DFT results

Q: What does PBEsol give for orthorhombic Ru2CuNi in Pmm2, No. 25?
A: The unit cell volume (4 atoms) is 48.98 Å³ and the volume per atom is 12.25 Å³.

Task: estimate the r2SCAN result for trigonal Y2Au4In3 in P-3m1, No. 164.
Answer: unit cell volume 195.0 Å³ and number of atoms in the cell 9